First-principles data

| Compound | Space group | Case | Theory | Result | expt. |
|---|---|---|---|---|---|
| intermetallic UScBi2 | R-3m, No. 166 | - | PBE | density 9.77 g/cm³; energy relative to competing phases 67 meV per atom; cohesion energy 4.14 eV atom⁻¹; DOS at EF 0.73 per eV per atom | - |
| intermetallic Mg2HgAl | P4/mmm, No. 123 | - | r²SCAN | spectral bandwidth of optical hyperbolicity 0.00 eV; C* (CIE L*C*h) 6; color coordinate L* 88; a* value 4; colour coordinate b* -4; minimum plasma energy over polarizations 8.70 eV | - |
| wurtzite SiC | - | under biaxial strain of -2.25% in the (10-10) plane, other dimensions fixed | PBEsol | theoretical direct band gap 3.797 eV | unstrained SiC (cubic, F-43m): smallest direct gap 6.0 eV (300 K) |
| ScNiP (scandium nickel phosphide) | Pnma, No. 62 | - | r²SCAN | density 5.39 g/cm³; energy relative to competing phases -68 meV per atom; cohesion energy 5.30 eV atom⁻¹; DOS at EF 0.05 per eV per atom | - |
| Bi2Te3 (bismuth telluride) | R-3m, No. 166 | freestanding sheet, layer count 2 | PBE+D3(BJ) | cleaving energy 0.46 J/m^2 | - |
| CoCl2 (cobalt chloride) | Cm, No. 8 | - | r2SCAN+rVV10 | conduction band edge spin splitting 0.23 eV | - |
| LuSbTe | P4/nmm, No. 129 | - | PBEsol | mean atomic volume 26.1 Å3/atom | - |
| alpha-SnO | - | freestanding sheet, layer count 2 | PBE+D3(BJ) | cleaving energy 0.58 J/m^2 | - |
| Pb2ZnTeO6 | R-3 | - | HSE06 | net magnetic moment μ 0.00 μB per atom | - |
| Ta3AlC | Pm-3m | - | PBEsol | wavenumber of the lowest-lying optical phonon at the Brillouin zone centre (negative if imaginary) 132.7 cm^-1 | - |
| Li4AlVN4 (lithium aluminum vanadium nitride) | P2/m, No. 10 | ISPIN = 1 | HSE06 | enthalpy of formation -0.75 eV atom⁻¹ | - |
| MnFe2S4 | Pc | transition: Curie | r2SCAN fit to orders | θCW (fit to energies of magnetic configurations) -2553 K | - |